With DFT-r2SCAN, we obtain for ZrMnRuRh [F-43m] an electrons per atom (filled shells, Rh 4d) of 8.4 and a band centre from the Fermi level (filled shells, Rh 4d) of -2.82 eV.
With DFT (LDA), we obtain for tetragonal ordered BeS0.8Te0.2 [I-4m2] a lowest optical phonon at the zone centre (negative if imaginary) of 96.25 cm⁻¹, a mean electronic relative permittivity of 5.991, a long-wavelength refractive index (mean over directions) of 2.448 and a birefringence (extraordinary less ordinary index) of -0.025.
Calculations on n-type carriers in arsenopyrite (iron arsenide sulfide) with r2SCAN + SOC (remark: The undoped crystal's own electrons and holes change the coefficient by 10 μV/K or more up to 10¹⁸ per cm³ at 600 K and up to 10¹⁹ at 900 K, and the second set's often at heavier doping and lower temperature too. Those values hang on the gap, and on giving electrons and holes the same relaxation time. r2SCAN usually makes a gap too narrow) yield a highest power factor over relaxation time (300 K) of 9.0 ×10¹⁰ W/(m K² s), a highest power factor over relaxation time (600 K) of 27 ×10¹⁰ W/(m K² s) and a highest power factor over relaxation time (900 K) of 41 ×10¹⁰ W/(m K² s).
Calculations on tetragonal calcium titanium trioxide perovskite (uniaxial strain ∥ [110]: +1.5%) with DFT-HSE06 yield a lattice constant a of 5.393 Å, a lattice constant c of 7.714 Å, a density of 4.026 g/cm³, a mean distance to the nearest neighbour of 2.039 Å, a shortest distance from Ca to its first shell of neighbours of 2.435 Å and a longest distance from Ca to its first shell of neighbours of 2.696 Å. As measured, unstrained CaTiO3 (perovskite, Pnma) has a density of 3.98 g/cm³. As measured, unstrained CaTiO3 (tetragonal, I4/mcm) has a = 5.498, c = 7.783 Å (high-temperature phase, between 1498 and 1634 K).